1. Cu2AuAl in P4/nmm: r2SCAN volume of the conventional unit cell 108.6 Å³, number of atoms in the cell 8
2. Ta2VWN4 in P3m1: PET-OMat-S (machine-learned potential) volume of the conventional unit cell 81.62 Å³, number of atoms in the cell 8, volume per atom 10.20 Å³
3. cubic spinel zinc germanate: r2SCAN volume of the conventional unit cell 577.9 Å³, number of atoms in the cell 56, volume per atom 10.32 Å³
4. Lu2LaAlO6 in I4/m: PBEsol volume of the conventional unit cell (20 atoms) 257.5 Å³
5. TaRuIrAl in Pmmm: rMS-RPBEl volume of the conventional unit cell 59.16 Å³, number of formula units Z 1
6. CsLiS in R-3m: r2SCAN volume of the conventional unit cell (hexagonal axes, 18 atoms) 552.6 Å³
7. TlGa3AlN5 in R3m: r2SCAN volume of the conventional unit cell (hexagonal axes) 368.9 Å³, number of formula units Z 3, volume per atom 12.30 Å³
8. Hf2Nb3N4 in P-3m1: PET-OMat-S (machine-learned potential) volume of the conventional unit cell 110.8 Å³, number of formula units Z 1